Task: estimate the r²SCAN result for the barium bismuth oxide Ba3Bi2O6 in P-1 (remark: without LO-TO splitting).
Answer: highest phonon wavenumber at q = 0 (without LO–TO splitting) 635 cm⁻¹

Q: What does r²SCAN give for the Cs-Au-Tl compound Cs4Au3Tl in Pmm2?
A: The density of states at the Fermi energy including spin-orbit interaction is 0.30 per eV per atom.

Q: What does r²SCAN give for the Zr-Fe-In compound Zr2Fe2In in Cmmm?
A: The average volume per atom is 18.2 A^3/atom.

Q: What does r²SCAN give for the Hf-Ti-Ag compound HfTi2Ag in P4/mmm?
A: The minimum titanium–silver bond distance d_min is 2.90 Å and the minimum hafnium–titanium bond distance d_min is 2.98 Å.

Q: What does ensemble Monte Carlo (on r²SCAN's valleys corrected by HSE06, with an input set by hand) give for Cs2GeSe3 in C2/m (bands: hse06, direction: fastest, kelvin: 300, field: 20, length: 50, alpha: 0.52) (remark: with an input chosen by hand)?
A: The v_drift (electrons, F = 20 kV/cm) is 0.0135 10⁷ cm/s, the average electron energy at 20 kV/cm is 0.041 eV, the mean electron velocity over the first 50 nm of travel (E = 20 kV/cm) is 0.01 10⁷ cm/s and the MC-simulated electron mobility μn along the applied field is 7 cm2/V·s.

Task: estimate the BEEF-vdW result for BaV2O6·H2O in P2_12_12_1.
Answer: average volume per atom 14.7 A^3/atom

Task: estimate the r²SCAN with HSE06 band edges result for Li on Sr's site in Li2SrGeS4 in I-42m (in the growth that favours it most).
Answer: E_form at the VBM (q = +1) 1.24 eV, E_form at the VBM (q = 0) 1.51 eV and E_form at the VBM (q = -1) 1.98 eV

Task: estimate the r²SCAN result for the Ta-Zn compound Ta6Zn7 in R-3m.
Answer: Ta 5d PDOS at EF (states/eV/Ta atom) 0.56 and Zn 3d PDOS at EF (states/eV/Zn atom) 0.016

Task: estimate the r²SCAN result for 6H-perovskite Ba3TiIr2O9.
Answer: mean-field ordering temperature 620 K, asymptotic Curie temperature 620 K and magnon bandwidth 659 meV

Task: estimate the LDA result for the chromium boride CrB4 in Immm (biaxial ε∥ = -0.8%, (001) plane).
Answer: theoretical bandgap energy 0.00 eV

Task: estimate the HSE result for the (010) surface of Ga2AlBAs4 in Cm (7.7 Å film).
Answer: conduction band minimum below the vacuum level 4.08 eV

Task: estimate the PBEsol+D3 result for SrTlO6I in P312.
Answer: heat of formation -1.17 eV per atom

Q: What does r²SCAN give for the Cr-Al compound CrAl4 in I4/m?
A: The interband imaginary permittivity ε″ at 3 eV is 25 and the interband imaginary permittivity ε″ at 5 eV is 9.5.

Q: What does HSE06 + SOC give for p-type conduction in strontium gold phosphide SrAu2P4 in Fddd?
A: The maximum S²σ/τ at 300 K is 15 ×10¹⁰ W/(m K² s), the maximum S²σ/τ at 600 K is 29 ×10¹⁰ W/(m K² s) and the maximum S²σ/τ at 900 K is 41 ×10¹⁰ W/(m K² s).

Q: What does r²SCAN+rVV10 give for Ba(OH)Cl·4H2O in P-1?
A: The average Bader volume of Ba is 23.6 Å^3, the average Bader volume of O is 17.4 Å^3, the average Bader volume of H is 2.2 Å^3 and the average Bader volume of Cl is 34.5 Å^3.

Task: estimate the r²SCAN result for ScHfN2 in P4/mmm.
Answer: C11 495 GPa, C12 145 GPa, C13 111 GPa, C33 543 GPa, C44 180 GPa and C66 209 GPa

Q: What does r²SCAN give for the Hf-Ru-Pd-Ga compound HfRuPdGa in I-4m2?
A: The zz component of the Ga electric-field-gradient tensor in its principal axis system is 0.46 ×10²¹ V/m², the ηQ(Ga) is 0.00, the Ga NQCC (absolute value) is 1.89 MHz and the highest nuclear quadrupole resonance frequency of gallium is 0.944 MHz.

Q: What does r²SCAN give for In3PSb2 in P3m1?
A: The lattice parameter along the a axis is 4.485 Å and the unit-cell parameter c is 22.02 Å.

Task: estimate the r²SCAN with HSE06 band edges result for Al on Si's site in Si2(CN2)N2 in Aea2 (remark: further charges may be stable).
Answer: 300 K emission peak width (FWHM) for capture of a CBM electron by the 0 charge state 0.61 eV

Task: estimate the r²SCAN+rVV10 result for the silver indium zirconium telluride Ag3InZrTe4 in P-43m.
Answer: zz component of the Ag electric-field-gradient tensor in its principal axis system -2.73 ×10²¹ V/m², ηQ(Ag) 0.00, zz component of the In electric-field-gradient tensor in its principal axis system 0.00 ×10²¹ V/m², zz component of the Zr electric-field-gradient tensor in its principal axis system 0.00 ×10²¹ V/m², zz component of the Te electric-field-gradient tensor in its principal axis system -7.67 ×10²¹ V/m² and ηQ(Te) 0.00

Q: What does r²SCAN+rVV10 give for Ag(111) on a SnO2(110) substrate, fit 4?
A: The shortest interfacial contact distance is 2.13 Å and the interface dipole is -1.52 eV.

Task: estimate the HSE result for a (110)-cut slab of Mn-Fe-Co compound Mn2Fe3Co2 (slab thickness of about 11 Å, indexed in the ordered cell, Co atoms nearest the surface replaced with Pt).
Answer: density of states within about 0.2 eV of the Fermi energy 0.260 states/eV per atom, spin polarisation of the electronic states near the Fermi level -10.66 % and largest atomic spin magnetic moment 3.840 Bohr magnetons

Task: estimate the r²SCAN+U result for Sr2Cu(PO4)2 in C2/m.
Answer: average copper spin moment with its induced spin polarisation included 1 Bohr magnetons

Q: What does r²SCAN give for Nd4B4O11F2 in C2/c?
A: The C46 is -10.6 GPa.